Simulation summary

Q: What does PET-OMat-S (machine-learned potential) give for SnTiSc₂N (space group P4/mmm)?
A: The minimum optical phonon frequency ω_min at the Γ point (imaginary modes negative) is 121.7 cm⁻¹.

Q: What does r2SCAN and HSE06 give for V₂Cu₃Bi₄O₁₄ (space group P1̄)?
A: The centre of the most intense infrared absorption band is 813 cm⁻¹, the maximum IR mode intensity is 3061 km/mol, the total integrated IR intensity is 21070 km/mol and the highest longitudinal-optic (LO) polar mode frequency is 944 cm⁻¹.

Q: What does r2SCAN+rVV10 shifted to the HSE06 gap give for C₁₁H₉N₅O₆ (space group P1̄)?
A: The refractive index for 589 nm light polarised at an angle of 40° to the a-axis is 1.53, the index of refraction at 589 nm for light polarized 43° from the c-axis is 2.06 and the refractive index at 589 nm in a direction 22° from the b axis is 2.21.

Task: estimate the r2SCAN+rVV10 result for SnIn₂Se (space group I4̄2d) (at 300 kelvin).
Answer: intragranular κ_lat along the a axis (grain size 100 nm) 2.1 W/(m K), b-axis κ_ph within one 100 nm crystallite 2.1 W/(m K) and κ_L along c in a single 100 nm grain 1.9 W/(m K)